First-principles data

At the DFT (r2SCAN) level, Hf2GeSi in P21/m shows a colour CIELAB (L*) of 76, a colour CIELAB (a*) of 2, a colour CIELAB (b*) of 5 and a colour CIELAB (C*) of 6. According to DFT (r2SCAN), Ca3Pt2P4 in C2/m has a colour CIELAB (L*) of 66, a colour CIELAB (a*) of -2, a colour CIELAB (b*) of -4 and a colour CIELAB (C*) of 5.